Compound; Symmetry; Case; Functional; Result; lab value
In3 Pt1 Sn2 Y3; P-62m; -; DFT (r2SCAN); worst-axis ρ0λ 26.1 ×10⁻¹⁶ Ω m²; -
tetragonal tin(II) oxide; -; under +1.2% shear between [001] and [110]; HLE17; calculated bandgap 0.72 eV; unstrained SnO (P4/nmm): band gap = 0.7 eV